First-principles data

Within PBEsol, Au1 Ga1 Sn1 in F-43m is found to have a bulk modulus B0 of 80 GPa.

gamma2-Mn5Al8 in R3m (temperature: 300 K) was studied in r²SCAN (remark: metallic, and in good metals electrons carry most of the heat; the lattice part leaves out scattering by electrons, so may be too high), where its lattice thermal conductivity (kL) equals 2.6 W/(m·K), its isotopically pure lattice thermal conductivity equals 2.6 W/(m·K), its lattice thermal conductivity κL for 100 nm grains equals 2.0 W/(m·K), its phonon thermal diffusivity equals 1.0 mm²/s, its volumetric heat capacity at constant volume equals 2.55 MJ/(m³ K) and its heat-capacity-weighted anharmonic linewidth (% of frequency) equals 1.9.

Within PBEsol, Ag1 Ga1 O4 Si1 in R3c is found to have a heat of formation of -1.8 eV/atom.

As1 Cl2 I1 Zn3 in Pm was studied in r²SCAN, where its frequency of the lowest Γ-point optical mode (negative values denote imaginary frequencies) equals 43.43 cm-1, its mean high-frequency relative permittivity equals 4.680 and its n_avg (long-wavelength limit, mean over directions) equals 2.163.

H6 Mg1 Rb4 in P4/mnc was studied in r²SCAN, where its conduction-band effective mass equals 0.53 m_e.

A native calcium interstitial in Ca4 Ni1 O6 in R-3c was studied in r2SCAN with HSE06 band edges (remark: further charges may be stable), where its double donor level (+1/+2) above Ev equals 1.87 eV and its double donor level (+1/+2) below Ec equals 1.17 eV.

Within r2SCAN+rVV10, a vanadium-for-iridium substitution in rutile-type IrO2 (on 1 of 8 sublattice sites) is found to have a ΔE_sub of -5.1 eV.

Sc2 Se1 in I4/mmm (in the unit cell of Sc2Te) was studied in r²SCAN, where its frequency of the lowest Γ-point optical mode (negative values denote imaginary frequencies) equals 92.73 cm-1.

Within r²SCAN, Bi1 O3 Sc1 in R3c is found to have an rms thermal displacement of Bi atoms parallel to c at 298 K of 0.079 Å, an rms vibrational amplitude of bismuth in a direction perpendicular to c at 298 K of 0.089 Å, an rms thermal displacement of Sc atoms parallel to c at 298 K of 0.076 Å, an rms vibrational amplitude of scandium in a direction perpendicular to c at 298 K of 0.072 Å, an rms thermal displacement of O atoms parallel to c at 298 K of 0.091 Å and an rms vibrational amplitude of oxygen in a direction perpendicular to c at 298 K of 0.093 Å.

Within PBEsol, Mo1 Ta1 W3 in Fmm2 is found to have a bulk modulus B0 of 290 GPa.

Within r2SCAN+rVV10, LiBaLaTe3 in Cmcm (remark: has imaginary modes) is found to have a minimum phonon frequency (negative if imaginary) of -16 cm-1, a largest phonon frequency in the Brillouin zone of 335 cm-1 and a highest LO phonon frequency at Γ of 335 cm-1.

a-Sn0.5In0.36Al0.14O1.75 was studied in r2SCAN+rVV10 (remark: a learned potential made the glass), where its volumetric mass density equals 6.364 g/cm3, its Young's modulus equals 123 GPa, its mean cation coordination number equals 5.75, its mean bond length equals 2.080 Å and its energy of formation from the elements equals -1.95 eV/atom.